{"compound": "V12CrSi3", "space_group": "Pmmm", "system": "gap: HSE06", "method": "an index that was given by hand", "remark": "with an index that was given by hand", "mask's best-focus shift between two pitches [nm]": 10.1, "thickness for OD 3 at 193 nm [nm]": 46, "dense-line contrast of the mask [%]": 92.5, "optical constant n of the film at a wavelength of 193 nm": 1.39, "extinction coefficient k of the film at 193 nm": 2.39}
{"compound": "CoTiO3 (cobalt titanate)", "space_group": "R-3", "system": "gap: HSE06", "method": "an index that was given by hand", "remark": "with an index that was given by hand", "mask's best-focus shift between two pitches [nm]": 12.2, "thickness for OD 3 at 193 nm [nm]": 159, "dense-line contrast of the mask [%]": 99.8, "optical constant n of the film at a wavelength of 193 nm": 1.75, "extinction coefficient k of the film at 193 nm": 0.67}
{"compound": "Co2SrB2", "space_group": "I4/mmm", "system": "gap: HSE06", "method": "an index that was given by hand", "remark": "with an index that was given by hand", "mask's best-focus shift between two pitches [nm]": 13.8, "thickness for OD 3 at 193 nm [nm]": 76, "dense-line contrast of the mask [%]": 99.6, "optical constant n of the film at a wavelength of 193 nm": 2.90, "extinction coefficient k of the film at 193 nm": 1.33}